We ran r2SCAN, with independent particles on Al1 Ni2 Ta1 in Fm-3m, cubic and found that its k_film(365 nm) is 2.55 and its film refractive index at 365 nm is 3.99.
We ran r2SCAN, with independent particles on Hf1 Re4 Ta2 Ti1 in P4/mmm, tetragonal and found that its k_film(365 nm) is 2.81 and its film refractive index at 365 nm is 4.03.
We ran r2SCAN, with independent particles on ScOs3B2 in P6/mmm and found that its k_film(365 nm) is 2.77 and its film refractive index at 365 nm is 2.86.
When N4 O9 Si6 Sr3 in P3, trigonal is calculated with r2SCAN with the gap of HSE06, with independent particles, the k_film(365 nm) is 0.00 and the film refractive index at 365 nm is 1.76.
We ran r2SCAN, with independent particles on Bi1 Se6 W3 in P-6m2, hexagonal and found that its k_film(365 nm) is 1.90 and its film refractive index at 365 nm is 2.92.
When C2 Nb2 Ti1 in R-3m, rhombohedral is calculated with r2SCAN, with independent particles, the k_film(365 nm) is 2.54 and the film refractive index at 365 nm is 2.88.
When O6 Sr1 V2 in Pnma, orthorhombic is calculated with r2SCAN+U with the gap of HSE06, with independent particles, the k_film(365 nm) is 0.00 and the film refractive index at 365 nm is 2.39.
We ran r2SCAN with the gap of HSE06, with independent particles on α-BiB3O6 in C2 and found that its k_film(365 nm) is 0.00 and its film refractive index at 365 nm is 1.88.